According to r2SCAN meta-GGA, ZnNi2O3(O2) (C2/m) has a magnetization M of 0.25 μB/atom. According to r2SCAN meta-GGA, Rb3PrPm2O6 (C2/m) has a conduction-band density-of-states effective mass of 1.3 m_e, an effective DOS N_c (T = 300 K) of 3.9e+19 cm⁻³, an energy separation between the two lowest conduction bands of 0.73 eV, a hole effective mass of 3.1 m_e, a m*_DOS,h of 9.8 m_e and a valence-band effective DOS at 300 K of 7.7e+20 cm⁻³. At the PET-OMat-S (machine-learned potential) level, Ag2PS4 (I-42m) shows an atomic volume of 24.3 Å³ per atom. According to rVV10, Na2ThBr6 (P-31m) (remark: without LO-TO splitting) has a highest optical phonon frequency at Γ of 182 cm⁻¹. According to r2SCAN meta-GGA, Sr5Si3F (I4/mcm) has a number of 3p electrons per silicon atom in filled states of 4.0, a centre of gravity of the occupied Si 3p states with respect to the Fermi energy of -1.20 eV, a number of 2p electrons per fluorine atom in filled states of 5.8 and a centre of gravity of the occupied F 2p states with respect to the Fermi energy of -6.97 eV. According to r2SCAN meta-GGA, monoclinic SrCrO4 (temp. 300 K) has a lattice thermal conductivity κ_L of an individual 100 nm crystallite along the a axis of 1.4 W/(m·K), an intragrain lattice thermal conductivity along b for a grain size of 100 nm of 1.3 W/(m·K) and an intragranular κ_lat along the c axis (grain size 100 nm) of 1.4 W/(m·K). According to r2SCAN meta-GGA, zircon-type NbBO4 has an in-plane (ab) electron effective mass of 4.7 m_e and an effective electron mass in the c direction of 5.2 m_e. At the r2SCAN meta-GGA level, Co3Al3Si (R-3m) shows a DOS at E_F of 0.36 per eV per atom. According to r²SCAN with HSE06 band edges, an aluminum-for-magnesium substitution (AlMg) in MgSnN2 (I-42d) (equilibrated with the crystal's decomposition phases) has a charge-state +1 formation energy (E_F at the VB maximum) of -1.35 eV and a charge-state 0 formation energy (E_F at the VB maximum) of 0.80 eV. According to r2SCAN meta-GGA, Sc2Ga (P6_3/mmc) has a magnetic polarization J of 0.17 T and a spin polarization at E_F of 77 %. According to r2SCAN meta-GGA, Cd4ZnO5 (R3m) has a r2SCAN-BTE phonon thermal conductivity at 300 K, maximised over all directions of 7.21 W/(m·K). At the r2SCAN meta-GGA level, HfRhIrSn (I-4m2) shows a DOS at E_F of 0.16 per eV per atom.